DFT results

At the r2SCAN+rVV10 level, a neutral Zn vacancy defect (VZn) in ordered ZnTe0.75Se0.25 [P-43m] (Zn-rich regime) shows an unrelaxed defect formation energy of 2.90 eV.
According to rVV10, RhMg2 [I4/mmm] (remark: doubtful: it includes the strain energy of another functional's geometry) has an E_f of -0.41 eV per atom.